{"compound": "tetragonal SrHfO₃", "method": "G0W0 from r2SCAN", "calculated G0W0 band gap [eV]": 6.42, "experiment": "SrHfO3 (cubic perovskite, Pm-3m): band gap = 6.1 eV"}
{"compound": "CaLu₂O₄", "space_group": "Pnma", "method": "G0W0 from r2SCAN", "calculated G0W0 band gap [eV]": 6.16}
{"compound": "Ag₂SiF₆", "space_group": "P3̄m1", "method": "G0W0 from r2SCAN", "calculated G0W0 band gap [eV]": 6.14}
{"compound": "Pb₃Tb₁₄Se₂₄", "space_group": "C2", "method": "G0W0 from r2SCAN", "remark": "4f levels left out", "calculated G0W0 band gap [eV]": 2.86}
{"compound": "HP-Bi2O3", "space_group": "P31c", "method": "G0W0 from r2SCAN", "calculated G0W0 band gap [eV]": 2.75, "experiment": "Bi2O3 (phase not stated): band gap = 2.8 eV (n-type electrode)"}
{"compound": "Pt₄Br₇F₉", "space_group": "Pm", "method": "G0W0 from r2SCAN", "calculated G0W0 band gap [eV]": 1.91}
{"compound": "Y₂ScN₃", "space_group": "P3̄m1", "method": "G0W0 from r2SCAN", "calculated G0W0 band gap [eV]": 1.07}